PET-OMat-S+D3(BJ) (machine-learned potential) run on potassium bismuth disulfide (KBiS2) (No. 160) finished: cell volume V (hexagonal axes, 12 atoms) = 321.3 Å³, volume per atom = 26.78 Å³
PET-MAD-S 1.6 (machine-learned potential) run on La4N3 (No. 221) finished: cell volume V = 144.6 Å³, number of formula units Z = 1
r2SCAN+rVV10 run on Ra3ThSe7 (Imm2) finished: cell volume V (22 atoms) = 730.6 Å³
rigid-ion Morse (force field) run on SnTiCa2O6 (No. 87) finished: cell volume V = 238.0 Å³, number of formula units Z = 2
DFT (r2SCAN) run on CdLuCsTe3 (No. 63) finished: cell volume V (Z = 4) = 901.9 Å³
hybrid DFT (HSE06) run on Al2Co3V (No. 123) finished: cell volume V (Z = 1) = 71.47 Å³
DFT (LDA) run on Ta2ZrNbSi2 (No. 42) finished: cell volume V (24 atoms) = 387.6 Å³
PBE+D3(BJ) run on NbWS4 (P-6m2) finished: cell volume V (6 atoms) = 108.3 Å³
DFT (r2SCAN) run on AlV5 (No. 65) finished: cell volume V = 162.9 Å³, number of formula units Z = 2
r2SCAN+rVV10 run on SnGdI8O23Cl (No. 1) finished: cell volume V = 554.2 Å³, number of atoms in the cell = 34
DFT (r2SCAN) run on SnTi3Ho (No. 51) finished: cell volume V = 424.0 Å³, number of formula units Z = 4, volume per atom = 21.20 Å³
r2SCAN+rVV10 run on SrAl2Ge2 (P-3m1) finished: cell volume V (Z = 1) = 114.5 Å³
r2SCAN+rVV10 run on Zn2C (No. 225) finished: cell volume V (12 atoms) = 136.5 Å³
mBEEF run on niobium monoarsenide (NbAs) (No. 109) finished: cell volume V = 136.2 Å³, number of formula units Z = 4
DFT (PBE) run on PdSrF4 (No. 140) finished: cell volume V (Z = 4) = 378.7 Å³
DFT (PBEsol) run on BiLa2Sb3 (No. 39) finished: cell volume V (Z = 4) = 719.5 Å³